Simulation summary

| formula | symmetry | method | remark | result |
|---|---|---|---|---|
| FeMn2Si2 | #71 | GGA-PBEsol | - | unit-cell volume 118.7 Å³; number of formula units Z 2 |
| Zn2SnGeP4 | #82 | r²SCAN | - | unit-cell volume 339.7 Å³; number of formula units Z 2; volume per atom 21.23 Å³ |
| Mg2Hg2Te3Se | #5 | r²SCAN+rVV10 | - | unit-cell volume 516.0 Å³; number of formula units Z 2 |
| PtS2 | #164 | optB88-vdW | doubtful: it relaxed to a cell whose proportions differ from the given one's by over 8% | unit-cell volume 57.12 Å³; number of atoms in the cell 3 |
| Ti7Al3B20 | P6/mmm | r²SCAN | - | unit-cell volume 255.3 Å³; number of formula units Z 1 |
| RhAuGa3 | C2/m | PET-MAD-S 1.6 (machine-learned potential) | doubtful | unit-cell volume 331.5 Å³; number of atoms in the cell 20 |
| FeSb3O6 | #14 | r²SCAN+U+rVV10 | - | unit-cell volume (Z = 8) 1190 Å³ |
| Pd5Ag2S | #107 | HSE03+SOC | - | unit-cell volume (Z = 2) 259.5 Å³ |
| KInO2 | #33 | r²SCAN | - | unit-cell volume 283.2 Å³; number of atoms in the cell 16 |
| In5PAs4 | #139 | r²SCAN | - | unit-cell volume 450.4 Å³; number of formula units Z 2; volume per atom 22.52 Å³ |
| C14N2H6SeS | #1 | r²SCAN+D3(BJ) | - | unit-cell volume (24 atoms) 272.6 Å³ |
| GaSc3O6 | Cm | MACE-MPA-0 (machine-learned potential) | - | unit-cell volume 237.9 Å³; number of atoms in the cell 20 |
| AgCoO2 | #166 | GGA-PBEsol | - | unit-cell volume (hexagonal axes) 128.5 Å³; number of atoms in the cell 12 |
| PdReCl6 | #163 | r²SCAN+rVV10 | - | unit-cell volume (Z = 2) 381.1 Å³; volume per atom 23.82 Å³ |
| TiNb11CuSn3 | Pmm2 | r²SCAN | - | unit-cell volume 289.6 Å³; number of formula units Z 1 |
| C3H9ClSi | P21/m | PET-OMat-S+D3(BJ) (machine-learned potential) | - | unit-cell volume (28 atoms) 304.7 Å³ |
| Ti6Mo3WRh2 | #107 | GGA-PBEsol | - | unit-cell volume 360.1 Å³; number of formula units Z 2 |
| AuInSn4 | #119 | r²SCAN | - | unit-cell volume (Z = 2) 312.7 Å³; volume per atom 26.06 Å³ |
| 6H-CsNiF3 | P63/mmc | r²SCAN+U | - | unit-cell volume 460.2 Å³; number of atoms in the cell 30 |
| Cu2ZnSnSe3S | #8 | HSE | - | unit-cell volume (Z = 2) 361.1 Å³; volume per atom 22.57 Å³ |
| In4P2AsSb | #156 | GGA-PBEsol | - | unit-cell volume 226.2 Å³; number of formula units Z 1; volume per atom 28.27 Å³ |
| o-ZrRuP | - | r²SCAN | - | unit-cell volume 183.1 Å³; number of atoms in the cell 12 |
| YCoSi | #129 | r²SCAN | - | unit-cell volume 105.2 Å³; number of atoms in the cell 6 |
| SnC5Si2 | #82 | GFN1-xTB (tight binding) | - | unit-cell volume (16 atoms) 160.6 Å³; volume per atom 10.04 Å³ |
| AgInSe2O8 | #12 | GGA-PBEsol | - | unit-cell volume 352.6 Å³; number of formula units Z 2 |
| Ti4FeZn | #123 | r²SCAN | - | unit-cell volume 90.31 Å³; number of atoms in the cell 6; volume per atom 15.05 Å³ |
| bilayer iridate Sr3Ir2O7 | #139 | GGA-PBEsol | - | unit-cell volume (24 atoms) 315.0 Å³ |
| BaSr2InO | #123 | MACE-MPA-0 (machine-learned potential) | - | unit-cell volume 152.1 Å³; number of formula units Z 1 |
| Zn3SeTe2 | #119 | r²SCAN+rVV10+SOC | - | unit-cell volume 313.9 Å³; number of formula units Z 2 |
| MgWPd6 | #123 | HSE | - | unit-cell volume (Z = 1) 119.5 Å³ |
| Be2Zn2S3Se | P3m1 | SCAN | - | unit-cell volume 141.3 Å³; number of formula units Z 1 |
| MgZnV2O6 | Cm | r²SCAN+U | - | unit-cell volume 262.2 Å³; number of formula units Z 2 |